Calculated properties

Formula	Symmetry	Functional	Cell volume (10 atoms) [Å³]
Zn2InSb2	I4/mmm, tetragonal	r²SCAN+SOC	253.5